Computed values

Pb7Si (R3m) / DFT (LDA) / elastic constant C33: 66.27 GPa / elastic constant C44: 14.85 GPa / Poisson's ratio (Hill): 0.315 / polycrystalline longitudinal sound velocity: 2.602 km/s / transverse wave speed cT in a polycrystalline solid: 1.352 km/s / θD from elastic constants: 138.0 K
Cu3TaSe2S2 (Cmm2) / DFT-r2SCAN / sulfur electric field gradient (Vzz): -4.46 ×10²¹ V/m² / EFG asymmetry (S): 0.09 / unsigned quadrupole coupling constant (QCC) of S: 7.48 MHz / highest pure quadrupole resonance frequency of sulfur: 3.75 MHz
ScCo4Al intermetallic (F-43m) / DFT-HSE06 (remark: doubtful: the cells may be in different spin or electronic states, so their differences needn't come from the stated change) / density of electronic states g(E) within roughly 0.4 eV on either side of the Fermi level: 0.359 states/eV per atom / DOS spin polarization near EF: -7.82 % / largest atomic spin magnetic moment: 1.903 Bohr magnetons
NaBaIrH6 (F-43m), electrons / r2SCAN with spin–orbit coupling / maximum PF/τ at 300 K: 10 ×10¹⁰ W/(m K² s) / maximum PF/τ at 600 K: 27 ×10¹⁰ W/(m K² s) / maximum PF/τ at 900 K: 47 ×10¹⁰ W/(m K² s)
monolayer PtO2 stacked on monolayer HfS3 / r2SCAN+rVV10 / interfacial binding energy (Eb): 16.6 meV Å⁻² / interlayer distance: 3.00 Å / interface dipole: 0.165 eV
ordered CaSe0.8Te0.2 (Immm) / DFT-HSE06 / lowest q = 0 optical phonon frequency ν_opt (minus sign if imaginary): 68.80 cm⁻¹
orthorhombic MgTe2O5(110)/cuprite Cu2O(110) interface, fit 2 / r2SCAN+rVV10 with HSE06 band edges / valence band lineup (MgTe2O5 measured from Cu2O): -0.433 eV / conduction band lineup (MgTe2O5 measured from Cu2O): 0.886 eV
TaCoGa intermetallic (P-62m) / DFT-r2SCAN / K0: 207 GPa
film of cubic TiN(100) on hexagonal BeO(10-10) / r2SCAN+rVV10 / shortest interatomic distance across the interface: 2.02 Å / interface dipole: -0.517 eV
calcium palladium phosphide (CaPd5P2) (Immm) / DFT-r2SCAN / mean atomic volume: 16.4 A^3/atom
Rb3Mn2I2Cl5 (I4/mmm) / r2SCAN+U+rVV10 / avg. Bader vol. (Rb): 27.3 Å^3 / avg. Bader vol. (Mn): 11.6 Å^3 / avg. Bader vol. (I): 53.9 Å^3 / avg. Bader vol. (Cl): 29.3 Å^3
La4MnSi3O13 (P6_3), at a temperature of 600 K / r2SCAN+U / phonon thermal conductivity (κph): 1.3 W/m·K / lattice contribution to thermal conductivity in the isotopically pure limit: 1.3 W/m·K / κph with boundary scattering for 100 nm grains: 1.2 W/m·K / lattice heat diffusivity: 0.47 mm²/s / CV: 2.80 MJ/(m³ K) / heat-capacity-weighted anharmonic linewidth (% of frequency): 6.0